* cubic HfO2 (111)/cubic InSb (111)A interface: r2SCAN+rVV10 work of separation 0.37 J/m², shortest distance across 2.81 Å
* La2MnTiO6 (lanthanum manganese titanium oxide) [P21/c, #14]: r2SCAN+U shifted to the HSE06 gap refractive index at long wavelengths 2.18, electronic permittivity 4.77, refractive index at 589 nm 2.25, birefringence at long wavelengths 0.026, birefringence at 589 nm 0.027, Abbe number 21
* Lu(OH)2Cl [Pnma]: r2SCAN+rVV10 mean phonon frequency (Lu) 127 cm-1, mean phonon frequency (O) 445 cm-1, mean phonon frequency (H) 1655 cm-1, mean phonon frequency (Cl) 173 cm-1
* ordered InAs0.25P0.75 [Amm2, #38]: hybrid DFT (HSE06) calculated band gap 1.1 eV
* LaNi6Cu6 intermetallic [Immm, #71]: DFT (r2SCAN) colour CIELAB (L*) 80, colour CIELAB (a*) 0.00, colour CIELAB (b*) 3, colour CIELAB (C*) 3
* K4YNp3O12 (potassium yttrium neptunium oxide) [Im-3m, #229]: DFT (r2SCAN) net moment 0.0 μB per atom
* Sr2BiIn3O8 (strontium bismuth indium oxide) [R3m, #160]: DFT (r2SCAN) calculated least direct gap 2.84 eV, calculated band gap with spin-orbit coupling 2.57 eV
* Ag2HgGeS4 [I-42m, #121], positive charge carriers (holes): HSE06 + SOC Seebeck coefficient at 600 K (doping 1e+18 per cm³) 705 μV/K, Seebeck coefficient at 600 K (doping 1e+19 per cm³) 508 μV/K, Seebeck coefficient at 600 K (doping 1e+20 per cm³) 316 μV/K, Seebeck coefficient at 600 K (doping 1e+21 per cm³) 152 μV/K